DFT results

[AM05] Ge2ZrSnO6 (P4/mmm, tetragonal): unit cell volume (10 atoms) = 134.5 Å³
[rVV10] SnSc2Se4 (R-3m, rhombohedral): unit cell volume (hexagonal axes, Z = 3) = 544.3 Å³, volume per atom = 25.92 Å³
[SevenNet-l3i5 (machine-learned potential)] MnIr7 (I4/mmm, tetragonal): unit cell volume (Z = 2) = 227.7 Å³, volume per atom = 14.23 Å³
[DFT-r2SCAN] NbNi6Ga (P-6m2, hexagonal): unit cell volume (8 atoms) = 92.40 Å³
[DFT-PBE] Ga2AlP2Sb (P3m1, trigonal): unit cell volume (6 atoms) = 142.3 Å³, volume per atom = 23.71 Å³
[LAK] Ge2Si (C2/m, monoclinic): unit cell volume = 273.7 Å³, number of atoms in the cell = 12
[CHGNet 0.3.0 (machine-learned potential)] Li2TaNbO6 (R3, rhombohedral): unit cell volume (hexagonal axes) = 331.1 Å³, number of formula units Z = 3
[N12] ZnY2GeN4 (I-42m, tetragonal): unit cell volume (16 atoms) = 230.9 Å³
[DFT-r2SCAN] Sc2AlB2 (Cmmm): unit cell volume (Z = 2) = 134.7 Å³, volume per atom = 13.47 Å³
[DFT-r2SCAN] Y6NiSi2 (P-62m): unit cell volume = 224.3 Å³, number of atoms in the cell = 9
[DFT-PBE] SnGe2N4 (R3m): unit cell volume (hexagonal axes) = 479.5 Å³, number of atoms in the cell = 42
[DFT-PBE] HfZrN2 (Fdd2): unit cell volume = 768.9 Å³, number of formula units Z = 16
[DFT-PBEsol] Ti3HgO (Pm-3m, cubic): unit cell volume (Z = 1) = 69.95 Å³
[DFT-PBEsol] TaW2N3 (P-62c, hexagonal): unit cell volume (12 atoms) = 122.8 Å³
[vdW-DF-C09] BiSeCl (Pnma): unit cell volume (12 atoms) = 322.9 Å³
[DFT-PBEsol] Ag2LaNdO4 (I-4m2): unit cell volume = 250.7 Å³, number of atoms in the cell = 16
[vdW-DF3-opt2] B2Al2NP3 (C2, monoclinic): unit cell volume (Z = 2) = 214.0 Å³
[DFT-r2SCAN] LiPr4Ga12 (Im-3m): unit cell volume = 702.1 Å³, number of formula units Z = 2, volume per atom = 20.65 Å³
[DFT-r2SCAN] Zn2(BO3)Br (R-3c): unit cell volume (hexagonal axes) = 793.4 Å³, number of atoms in the cell = 42
[DFT-PBEsol] Y4BiTe3 (Cmmm): unit cell volume (Z = 2) = 458.5 Å³
[PET-OMat-S (machine-learned potential)] In2AlAs2Sb (P-3m1): unit cell volume (6 atoms) = 141.8 Å³, volume per atom = 23.63 Å³
[SOGGA] Ru4Al (I4/m, tetragonal): unit cell volume (Z = 2) = 133.9 Å³, volume per atom = 13.39 Å³
[PET-OMAD-S (machine-learned potential)] face-centered cubic Ti: unit cell volume (4 atoms) = 66.66 Å³
[PET-OMat-S (machine-learned potential)] NbAu4 (R-3m): unit cell volume (hexagonal axes, Z = 3) = 269.9 Å³
[HSE06+D3(BJ)] β-AuSe (C2/m, monoclinic): unit cell volume = 177.8 Å³, number of atoms in the cell = 8
[PBE+U] Ba2NiSeO6 (Fm-3m): unit cell volume (40 atoms) = 517.6 Å³
[optB86b-vdW] Lu4BiO4I (Cmmm, orthorhombic): unit cell volume = 370.8 Å³, number of formula units Z = 2
[DFT-r2SCAN] SrCaAu4Sn2 (R-3m, rhombohedral): unit cell volume (hexagonal axes, 24 atoms) = 553.9 Å³
[DFT-r2SCAN] Cu3ZnAsO8 (R-3m, rhombohedral): unit cell volume (hexagonal axes, Z = 3) = 406.0 Å³
[DFT (LDA)] Ag3Sb (Pm-3m, cubic): unit cell volume (Z = 1) = 71.53 Å³
[DFT-PBEsol] LaTaN2O (Fmmm, orthorhombic): unit cell volume (40 atoms) = 516.7 Å³
[DFT-r2SCAN] BiTa3S6 (P6322, hexagonal): unit cell volume (20 atoms) = 415.2 Å³, volume per atom = 20.76 Å³